DFT results

HgSe in Cmcm | optB86b-vdW | mass per unit volume: 7.91 g/cm^3 | decomposition energy ΔEd (compound minus competing phases): 62 meV/atom; vs measured: HgSe (F-43m): density = 8.25 g/cm³ (300 K)
NaPF6 in Fm-3m, +4.5% biaxial strain in the (001) plane | r2SCAN | mass per unit volume: 2.240 g/cm^3 | mean nearest-neighbor separation: 1.694 Å | shortest F nearest-neighbour distance: 1.618 Å | longest F–neighbour distance in the first coordination sphere: 1.621 Å | strain perpendicular to the (001) plane: -0.613 %; vs measured: unstrained NaPF6 (Fm-3m): density = 2.369 g/cm³ (298 K)
Cs6MgP2Te in R-3m | PBE | mass per unit volume: 3.29 g/cm^3 | decomposition energy ΔEd (compound minus competing phases): 47 meV/atom | cohesion energy: 2.06 eV atom⁻¹
Rb4Br3F in Pm-3m | PBEsol | mass per unit volume: 3.372 g/cm^3 | mean nearest-neighbor separation: 3.331 Å | length of lattice vector a: 6.663 Å | F–neighbour distance averaged over the 6 closest atoms: 3.331 Å | Br–neighbour distance averaged over the 6 closest atoms: 3.331 Å
Ta3S2 in Aem2 | r2SCAN | mass per unit volume: 11.00 g/cm^3 | decomposition energy ΔEd (compound minus competing phases): -50 meV/atom | cohesion energy: 6.84 eV atom⁻¹ | density of states at the Fermi level: 0.07 per eV per atom
ThMn2Be2 in I4/mmm | r2SCAN | mass per unit volume: 7.31 g/cm^3 | decomposition energy ΔEd (compound minus competing phases): 148 meV/atom | cohesion energy: 4.00 eV atom⁻¹ | density of states at the Fermi level: 0.89 per eV per atom
CePd3Si2 in Imma | r2SCAN | mass per unit volume: 8.30 g/cm^3 | decomposition energy ΔEd (compound minus competing phases): 85 meV/atom | cohesion energy: 5.08 eV atom⁻¹ | density of states at the Fermi level: 0.54 per eV per atom
CaMg3Zn2P4 in P-3m1 | r2SCAN | mass per unit volume: 3.20 g/cm^3 | decomposition energy ΔEd (compound minus competing phases): 4 meV/atom | cohesion energy: 3.21 eV atom⁻¹
NaCuH3 in Pm-3m | PBEsol | mass per unit volume: 3.59 g/cm^3 | density of states at the Fermi level: 0.11 per eV per atom
YAc3Nb4O16 in P-4 | r2SCAN+rVV10 | mass per unit volume: 6.74 g/cm^3 | decomposition energy ΔEd (compound minus competing phases): 14 meV/atom | cohesion energy: 7.15 eV atom⁻¹
Pa2TiN3 in Immm | r2SCAN | mass per unit volume: 11.14 g/cm^3 | decomposition energy ΔEd (compound minus competing phases): 159 meV/atom | cohesion energy: 6.98 eV atom⁻¹ | density of states at the Fermi level: 0.80 per eV per atom
Cs2AgPbF6 in Fm-3m | r2SCAN | mass per unit volume: 5.90 g/cm^3 | cohesion energy: 3.63 eV atom⁻¹ | density of states at the Fermi level: 0.157 per eV per atom
LiIr2Ga in Fm-3m | PBE | mass per unit volume: 14.47 g/cm^3 | decomposition energy ΔEd (compound minus competing phases): 37 meV/atom | cohesion energy: 5.02 eV atom⁻¹ | density of states at the Fermi level: 0.82 per eV per atom
Cs2CdZrSe4 in Fddd | r2SCAN | mass per unit volume: 2.93 g/cm^3 | decomposition energy ΔEd (compound minus competing phases): 118 meV/atom | cohesion energy: 3.58 eV atom⁻¹
Zr5Sb3As in P6_3/mcm | r2SCAN | mass per unit volume: 7.76 g/cm^3 | cohesion energy: 5.27 eV atom⁻¹ | density of states at the Fermi level: 0.64 per eV per atom
NaCl-type LiBr | r2SCAN | mass per unit volume: 3.50 g/cm^3 | decomposition energy ΔEd (compound minus competing phases): 7 meV/atom | cohesion energy: 3.19 eV atom⁻¹; vs measured: density = 3.46 g/cm³ (theoretical density), cohesive energy = 614 kJ/mol, or 3.18 eV per atom (heats of formation)
K2(HTeO3)2·H2O in P2_1 | r2SCAN+rVV10 | mass per unit volume: 3.55 g/cm^3 | decomposition energy ΔEd (compound minus competing phases): 45 meV/atom | cohesion energy: 3.71 eV atom⁻¹
Cs2AgAlF6 in R-3m | r2SCAN+rVV10 | mass per unit volume: 5.05 g/cm^3 | decomposition energy ΔEd (compound minus competing phases): 7 meV/atom | cohesion energy: 4.48 eV atom⁻¹
CaSc2HfO6 in R3 | r2SCAN | mass per unit volume: 5.41 g/cm^3 | cohesion energy: 7.07 eV atom⁻¹
CsMoCl3 in C2/c | r2SCAN+U+rVV10 | mass per unit volume: 3.74 g/cm^3
AuTe2I in Pmma | r2SCAN+rVV10 | mass per unit volume: 7.05 g/cm^3 | decomposition energy ΔEd (compound minus competing phases): 56 meV/atom | cohesion energy: 2.64 eV atom⁻¹ | density of states at the Fermi level: 0.13 per eV per atom
Zr5Nb3Cd2Al4 in Pmm2 | r2SCAN | mass per unit volume: 6.64 g/cm^3 | decomposition energy ΔEd (compound minus competing phases): 45 meV/atom | cohesion energy: 4.91 eV atom⁻¹ | density of states at the Fermi level: 0.45 per eV per atom
Sc2In in P6_3/mmc | r2SCAN | mass per unit volume: 4.92 g/cm^3 | decomposition energy ΔEd (compound minus competing phases): -31 meV/atom | cohesion energy: 3.96 eV atom⁻¹ | density of states at the Fermi level: 0.88 per eV per atom
MnThI6 in R3 | r2SCAN+U+rVV10 | mass per unit volume: 5.28 g/cm^3 | decomposition energy ΔEd (compound minus competing phases): 17 meV/atom
CoMnO3 in R-3 | r2SCAN+U | mass per unit volume: 5.55 g/cm^3 | decomposition energy ΔEd (compound minus competing phases): -26 meV/atom
Ti2SnC MAX phase | r2SCAN | mass per unit volume: 6.32 g/cm^3 | decomposition energy ΔEd (compound minus competing phases): -40 meV/atom | cohesion energy: 5.86 eV atom⁻¹ | density of states at the Fermi level: 0.43 per eV per atom; vs measured: density = 6.4 g/cm³ (theoretical density from lattice parameters)
wolframite-type MnWO4 | r2SCAN | mass per unit volume: 7.33 g/cm^3 | decomposition energy ΔEd (compound minus competing phases): -90 meV/atom | cohesion energy: 6.06 eV atom⁻¹; vs measured: density = 7.12 g/cm³ (huebnerite, specific gravity)
Na5Mn4O10 in P1 | r2SCAN+U | mass per unit volume: 4.12 g/cm^3
Ru2SbP in Pmn2_1 | r2SCAN | mass per unit volume: 9.28 g/cm^3 | cohesion energy: 4.92 eV atom⁻¹ | density of states at the Fermi level: 0.18 per eV per atom
Sn2ClF3 in Cmcm | r2SCAN+rVV10 | mass per unit volume: 4.58 g/cm^3 | decomposition energy ΔEd (compound minus competing phases): 40 meV/atom | cohesion energy: 3.94 eV atom⁻¹
monoclinic KClO3 | r2SCAN+rVV10 | mass per unit volume: 2.50 g/cm^3 | decomposition energy ΔEd (compound minus competing phases): 87 meV/atom | cohesion energy: 3.03 eV atom⁻¹; vs measured: density = 2.3 g/cm³ (293 K, printed as specific gravity)
Li4(BF4)3F in R3 | PBE | mass per unit volume: 2.01 g/cm^3 | decomposition energy ΔEd (compound minus competing phases): 15 meV/atom | cohesion energy: 4.97 eV atom⁻¹